Calculated properties

crystal, functional, remark, result
"TiS₃(101̄)/monoclinic BiVO₄(110) junction, coincidence cell 3", r2SCAN+rVV10, -, work of separation 0.389 J/m²; shortest distance across 2.21 Å; interface dipole 0.364 eV
"V₃Sb(100)/Cu(110) junction, coincidence cell 4", r2SCAN+rVV10, -, work of separation 3.40 J/m²; shortest distance across 2.46 Å; contact potential -0.960 eV
Mo(110) on rock salt-structured MgO(110), r2SCAN+rVV10, this method failed a lab check: a work of adhesion's change between two substrates, work of separation 2.07 J/m²; work of adhesion (at most twice the metal's surface energy) 2.07 J/m²; contact angle 113 degrees
Li(110) on rock salt-structured MgO(001), r2SCAN+rVV10, this method failed a lab check: a work of adhesion's change between two substrates, work of separation 0.93 J/m²; work of adhesion (at most twice the metal's surface energy) 0.93 J/m²; contact angle 46 degrees
hexagonal Si₃N₄(101̄0)/BaSrTi₂O₆(100) [perovskite (110)] junction, r2SCAN+rVV10, -, work of separation 1.68 J/m²; shortest distance across 1.63 Å; interface dipole 1.10 eV
Pt₃Sn(111) on delafossite-structured PdCoO₂(011̄2), r2SCAN+rVV10, -, work of separation 1.76 J/m²; work of adhesion (at most twice the metal's surface energy) 1.76 J/m²; spacing 1.99 Å
MoP(101̄1)/CuAlS₂(101) junction, r2SCAN+rVV10, this method failed a lab check: work of separation, work of separation 1.47 J/m²
HfIr₃(100)/Ni₃Sn₄(001) junction, r2SCAN+rVV10, -, work of separation 4.67 J/m²; shortest distance across 2.61 Å; contact potential 0.74 eV